Calculations on Zr₄Hf₃Sc₈ZnN₁₆ (R3m) with r2SCAN yield a least plasma energy over polarisations of 4.20 eV, a ratio of the second-greatest to the greatest of the three principal plasma energies of 1, a share of sunlight that a flat surface absorbs of 40 %, a transmittance of daylight through a film 10 nm thick of 91 %, a plasmonic quality −ε1/ε2 at 633 nm of 1.77 and a reflectance at 633 nm of 63 %.